DFT results

formula, space group, method, remark, result
Ti4ZnSn, C2/m, r2SCAN, -, C44 92.6 GPa; C55 82.9 GPa; C66 109 GPa; C15 -30.6 GPa; C25 0.1 GPa; C35 9.3 GPa
Sr5Al4, C2/m, r2SCAN, -, C46 3.2 GPa
In2SnMoO8, Cmmm, r2SCAN, -, C11 445 GPa; C12 35.9 GPa; C13 158 GPa; C22 279 GPa; C23 117 GPa; C33 392 GPa
PdRh3B2, "Pm, #6", r2SCAN, -, C44 50.6 GPa; C55 69.6 GPa; C66 106 GPa; C15 -3.2 GPa; C25 6.1 GPa; C35 19.9 GPa
BiSn4Se5, I4, r2SCAN+rVV10, elastically unstable, C16 -25.0 GPa
PtLa5Ge2, "Pbam, #55", r2SCAN, -, C11 72.5 GPa; C12 29.5 GPa; C13 49.4 GPa; C22 85.3 GPa; C23 41.0 GPa; C33 106 GPa
Au4PdHf, "C2/m, #12", r2SCAN, -, C44 34.2 GPa; C55 49.5 GPa; C66 52.2 GPa; C15 18.8 GPa; C25 -13.1 GPa; C35 3.5 GPa
Mg2Si5N8, "Cc, #9", r2SCAN, -, C11 321 GPa; C12 107 GPa; C13 89.7 GPa; C22 312 GPa; C23 75.3 GPa; C33 315 GPa
gallium orthovanadate, "Cmcm, #63", r2SCAN, -, C11 282 GPa; C12 95.8 GPa; C13 68.0 GPa; C22 156 GPa; C23 52.7 GPa; C33 180 GPa
Zr3GeN2, "P63/mmc, #194", r2SCAN, -, C11 313 GPa; C12 117 GPa; C13 143 GPa; C33 304 GPa; C44 122 GPa
Cu3TeS, "P21/m, #11", r2SCAN+rVV10, -, C55 26.5 GPa; C66 16.0 GPa; C15 -7.3 GPa; C25 -15.0 GPa
Heusler InAg2La, -, r2SCAN, -, C11 96.8 GPa; C12 59.9 GPa; C44 21.3 GPa
BaLu2S4, Pnma, r2SCAN, -, C44 44.8 GPa; C55 34.0 GPa; C66 38.4 GPa
C3H7ClFN, P21/c, r2SCAN+rVV10, -, C46 1.3 GPa
magnesium selenide, "Pm-3n, #223", r2SCAN+rVV10, -, C11 68.8 GPa; C12 25.7 GPa; C44 5.0 GPa
GaPd9Zr2, "P4/mmm, #123", r2SCAN, -, C11 262 GPa; C12 140 GPa; C13 144 GPa; C33 252 GPa; C44 96.4 GPa; C66 94.3 GPa